DFT results

intermetallic ZnAl [R-3m]; PBEsol with the coupling to phonons; Sommerfeld coefficient γ: 2.18 mJ/(mol K²)
Rb7Cu3O8 [P1]; DFT-r2SCAN; electron density of states mass: 13 m_e; effective density of conduction states at 300 K: 1.2e+21 per cm³; distance to the next conduction band: 0.09 eV; hole mass: 33 m_e; hole density of states mass: 20 m_e; effective density of valence states at 300 K: 2.2e+21 per cm³
lead manganese iodide (PbMn2I6) [C2/m]; r2SCAN+U+rVV10 shifted to the HSE06 gap; refractive index at long wavelengths: 2.28; electronic permittivity: 5.20; refractive index at 589 nm: 2.41; birefringence at long wavelengths: 0.111; birefringence at 589 nm: 0.142; Abbe number: 13
Ca2V2O7(100) (P-1)/Ag2BaSnS4(001) (I222) heterointerface, fit 2; r2SCAN+rVV10 with HSE06 band edges; valence offset (film less substrate): -3.50 eV; conduction offset (film less substrate): -0.315 eV
La5Sn3C [P63/mcm]; DFT-r2SCAN (remark: has imaginary modes; without LO-TO splitting); highest zone-center phonon frequency: 438 cm⁻¹
Zr4B6Se [P-6m2]; DFT-r2SCAN; density: 6.48 g/cm³; cohesive energy: 6.78 eV/atom; states at Fermi level: 0.11 per eV per atom
lithium indium plutonium chloride (LiInPu2Cl8) [P2/m]; r2SCAN+rVV10; energy above hull: 103 meV/atom; cohesive energy: 3.94 eV/atom; density: 4.28 g/cm³; formation energy with spin-orbit coupling: -2.077 eV/atom
Na4Rh3IrS8 [R-3m]; DFT-r2SCAN; field gradient Vzz (Rh): 3.54 ×10²¹ V/m²; field gradient's asymmetry (Rh): 0.10
scandium carbide (Sc3C4) [P4/m]; DFT-r2SCAN; density: 3.54 g/cm³; energy above competing phases: 49 meV/atom; cohesive energy: 6.58 eV/atom; states at Fermi level: 0.19 per eV per atom
intermetallic CoRu7 [Fm-3m]; LDA (VWN); density of states within about 0.2 eV of the Fermi level: 0.986 states/eV per atom
Pm-3m NiAl(110) on Fd-3m Ge(110); r2SCAN+rVV10; shortest distance across: 2.42 Å; interface dipole: 0.265 eV
WOF3 [Cmcm], (100) plane strained biaxially by +1.6%; r2SCAN+rVV10; density of states within about 0.2 eV of the Fermi level: 0.751 states/eV per atom; energy relative to the unstrained cell: 8.391 meV/atom; mean in-plane stress, positive in tension: 6.617 GPa
Pt5GeP [P4/mmm]; WC; density of states within about 0.2 eV of the Fermi level: 0.454 states/eV per atom
ZnGeSe2 [P3m1]; r2SCAN+rVV10; distance to the next valence band: 0.94 eV
intermetallic LaCoGa [P21/c]; DFT-r2SCAN; states at the Fermi level: 0.62 per eV per atom
potassium plutonium chloride (K2PuCl6) [P-1]; r2SCAN+rVV10; elastic constant (C11): 25.5 GPa; elastic constant (C12): 9.0 GPa; elastic constant (C13): 11.0 GPa; elastic constant (C22): 23.1 GPa; elastic constant (C23): 10.8 GPa; elastic constant (C33): 22.2 GPa
intermetallic ScTiRh [P4/nmm]; DFT-PBEsol; resistivity times mean free path, ρλ (in the basal plane): 13.77 10⁻¹⁶ Ω m²; resistivity times mean free path, ρλ (along c): 20.24 10⁻¹⁶ Ω m²; Poisson's ratio (Hill average): 0.297; longitudinal speed of sound in a polycrystal: 5.310 km/s; transverse speed of sound in a polycrystal: 2.855 km/s; elastic Debye temperature: 367.4 K
lead magnesium chromium oxide (Pb2MgCrO6) [I4/m]; DFT-HSE06; lowest optical phonon at the zone centre (negative if imaginary): -62.27 cm⁻¹
silver chromium tin sulfide (Ag2Cr2SnS6) [C2/m]; DFT-r2SCAN; distance to the next valence band of its spin: 0.00 eV
barium nickel germanide (BaNi2Ge2) [C2/m]; DFT-r2SCAN; quadrupole coupling size (Ni): 11.7 MHz; highest NQR line (Ni): 5.94 MHz; field gradient Vzz (Ge): 10.0 ×10²¹ V/m²; field gradient's asymmetry (Ge): 0.44; quadrupole coupling size (Ge): 47.6 MHz; highest NQR line (Ge): 7.81 MHz
RbRhSe2 [R-3m]; r2SCAN shifted to the HSE06 gap; calculated onset above band gap: 0.10 eV; onset of direct absorption at 10 per μm: 2.18 eV; direct absorption at 589 nm: 6.2 per μm; efficiency of an ideal solar cell 0.5 μm thick by direct absorption: 23.6 %
amorphous P0.7Al0.3O2.2 on GaN; r2SCAN with hybrid band edges (remark: a learned potential made the glass; this method failed a lab check: barrier for electrons); electron barrier: 4.581 eV
fluorite-type erbium dihydride, under biaxial strain of +2% in the (110) plane, other dimensions fixed; LDA+U; net magnetic moment: 0.92 μB per atom
sodium manganese scandium fluoride (NaMnScF6) [P42nm]; r2SCAN+U; Curie Weiss temperature: -0.16 K
Fe2Al5Ge3 [P3m1]; DFT-r2SCAN (remark: the magnetic order is undecided); net magnetic moment: 0.13 μB per atom
Bf-titanium monoboride (100), film 6.5 angstroms in thickness; DFT-r2SCAN; calculated band gap: 0.00 eV [expt.: bulk TiB (Pnma): band gap 0 eV (a metal, no gap)]
spinel iron(II) orthogermanate; r2SCAN+U; density: 5.50 g/cm³; energy above competing phases: -43 meV/atom [expt.: density 5.51 g/cm³ (brunogeierite, calculated from X-ray cell)]
scandium silicide (Sc5Si6) [Cmmm]; DFT-r2SCAN; volume: 17.8 Å³ per atom
Xe [P63/mmc], at 4.5 GPa; sX-LDA; volume: 38.4 Å³ per atom
ordered Sr1.5Ca0.5Mg [P4/mmm]; DFT-r2SCAN; wavelength (dip in reflectance): 570 nm; reflectance (dip in reflectance): 47 %
Sr5ZrTi4O15 [Cmmm]; r2SCAN with spin–orbit coupling; valence spin splitting: 0.00 meV; valence spin splitting coefficient α: 0.00 eV Å; conduction spin splitting: 0.00 meV; conduction spin splitting coefficient α: 0.00 eV Å
calcium titanium rhodium silicide (Ca2TiRh5Si2) [P4/mbm]; DFT-r2SCAN; states at the Fermi level per eV per atom of its element (Ca 3d): 0.096; states at the Fermi level per eV per atom of its element (Ti 3d): 0.56; states at the Fermi level per eV per atom of its element (Rh 4d): 0.31; states at the Fermi level per eV per atom of its element (Si 3p): 0.15